Simulation summary

formula	symmetry	experiment	method	vibrational entropy (50 K) [J/(mol K)]	vibrational entropy (100 K) [J/(mol K)]	vibrational entropy (200 K) [J/(mol K)]	vibrational entropy (298 K) [J/(mol K)]	vibrational entropy (600 K) [J/(mol K)]	vibrational entropy (1000 K) [J/(mol K)]
orthorhombic ScPdGa	Pnma	-	DFT-r2SCAN	12.6	38.4	80.1	107.7	158.7	196.5
triclinic CuSO4·H2O	P-1	standard entropy = 146 J/(mol K) for CuSO4(H2O) (298.15 K)	DFT-r2SCAN	9.9	36.0	89.1	135.0	242.1	336.6
orthorhombic Ba2MnSe3	Pnma	-	r2SCAN+rVV10	37.8	103.2	193.2	250.2	353.4	429.6
monoclinic Cu2Ga2Te3Se	C2	-	r2SCAN+rVV10	46.4	122.4	236.0	310.4	447.2	548.0
triclinic BaAg2SiSe3S	P1	-	r2SCAN+rVV10	64.8	143.2	252.8	324.8	458.4	559.2
cubic U4Re7Si6	Im-3m	-	DFT-r2SCAN	46	163	369	515	796	1010
Mg3HgTe4	P-43m	-	r2SCAN+rVV10	72.0	149.6	261.6	335.2	470.4	572.0
monoclinic Mg2C3	C2/m	-	DFT-r2SCAN	1.5	11.5	44.5	74.5	143.0	200.5
2H-CuGaO2	P63/mmc	CuGaO2 (R-3m): standard entropy = 83.3 J/(mol K) (298 K)	DFT-r2SCAN	6.0	22.0	54.0	81.6	141.6	190.4
Zr2TlC	P63/mmc	-	DFT-r2SCAN	14.0	40.4	84.4	116.8	180.8	230.4
orthorhombic KVO2(SO4)	P212121	-	DFT-r2SCAN	20.7	59.4	128.7	184.5	307.8	412.2
L21 ErAu2In	-	-	DFT-r2SCAN	49.2	103.2	167.6	206.8	276.0	326.8